(0001)-oriented trigonal Ge$_{2}$As$_{2}$Se$_{5}$ surface (space group P-3m1); HSE06, as a correction to r2SCAN+rVV10; surface ionization potential from the HSE06 hybrid functional: 4.75 eV; depth of the HSE06 conduction band edge below the vacuum level at the most stable surface: 4.12 eV
Li3Ba3LaSm2O9 (space group C2221), (110) surface; HSE06, as a correction to r2SCAN+rVV10 (remark: 4f levels left out); surface ionization potential from the HSE06 hybrid functional: 4.45 eV; surface HSE06 electron affinity: 0.06 eV